Simulation summary

Task: estimate the HSE06 + spin-orbit coupling result for the In0.875Ga0.125As0.5P0.5/In0.3125Ga0.6875As0.5P0.5 heterojunction on a (001) InP substrate.
Answer: CBO (second layer − the first layer) 0.216 eV, VBO (first layer − the second layer) -0.137 eV, theoretical energy gap of the first layer 0.872 eV and theoretical energy gap of the second layer 0.951 eV

Q: What does HSE give for MgCa2Sb2 (space group P21/c)?
A: The theoretical E_g (direct) is 1.34 eV, the bandgap calculated with spin–orbit coupling (SOC) is 1.19 eV and the theoretical lowest direct energy gap with spin–orbit effects is 1.19 eV.

Task: estimate the PET-MAD-S 1.6 (machine-learned potential) result for ordered Sn0.25Si0.75 (space group P-4m2) (under an applied pressure of 1 GPa).
Answer: volume 23 Å^3/atom

Task: estimate the r²SCAN+U shifted to the HSE06 gap result for FeSrF6 (space group P-1).
Answer: index of refraction at 42° to the a-axis for a wavelength of 589 nm 1.74, refractive index for 589 nm light polarised at an angle of 28° to the b-axis 1.93 and index of refraction at 52° to the a-axis for a wavelength of 589 nm 2.06

Q: What does r²SCAN+rVV10 give for AuRbSe2 (space group Cmcm)?
A: The shortest Au–Se bond length is 2.47 Å and the shortest Rb–Se bond length is 3.49 Å.

Q: What does r²SCAN give for In4La3Ba (space group Pmma)?
A: The avg. Bader vol. (Ba) is 28.7 Å^3, the avg. Bader vol. (La) is 27.1 Å^3 and the avg. Bader vol. (In) is 37.0 Å^3.

Q: What does r²SCAN+rVV10 give for C7H6N4Zn (space group C2/c)?
A: The density of states effective mass of holes is 8.9 m_e, the effective density of states in the valence band at 300 K is 6.7e+20 cm^-3 and the energy separation ΔE to the next valence band is 0.08 eV.

Q: What does GGA-PBEsol give for Al2AgMgSr (space group Imm2)?
A: The lowest ω_opt(Γ) (< 0 if imaginary) is 92.56 cm-1.

Q: What does HSE06+D3 give for carbon oxysulfide (space group R3m)?
A: The lowest ω_opt(Γ) (< 0 if imaginary) is 88.78 cm-1.

Task: estimate the r²SCAN result for Be6Li (space group R-3).
Answer: mass density 1.70 g/cm3, E_compound − E_competing phases 123 meV/atom, cohesion energy 3.36 eV atom⁻¹ and density of states at the Fermi level 0.16 per eV per atom

Q: What does r²SCAN give for a (1 0 0)-oriented surface of inverse spinel copper(II) gallate (space group Imma) (outermost layer a half layer of CuO2, subsurface Ga2O2, from the bulk band edges)?
A: The surface electron affinity is 5.0 eV.

Q: What does r²SCAN+U+rVV10 give for CrNH3F3 (space group Aem2)?
A: The 3d-projected electron count per Cr site in the occupied bands is 3.9, the DOS-weighted average of E − E_VBM over occupied Cr 3d states is -1.82 eV, the 2p-projected electron count per N site in the occupied bands is 4.3, the DOS-weighted average of E − E_VBM over occupied N 2p states is -4.53 eV, the 1s-projected electron count per H site in the occupied bands is 0.4 and the DOS-weighted average of E − E_VBM over occupied H 1s states is -5.87 eV.

Q: What does r²SCAN give for SnPd2BaP (space group P4/nmm)?
A: The N(E_F) including spin-orbit coupling is 0.50 per eV per atom.

Q: What does r²SCAN give for SnZnCaSr (space group F-43m)?
A: The lightness (L*) is 78, the CIE 1976 a* coordinate is 8, the colour coordinate b* is -5 and the metric chroma C*_ab is 9.

Task: estimate the r²SCAN+U+rVV10 result for VTlRbI6 (space group P312).
Answer: magnetic moment per atom 0.0 μ_B/atom

Task: estimate the r²SCAN+rVV10 result for C24H35I2NO5 (space group P1).
Answer: electron band mass 11.00 m_e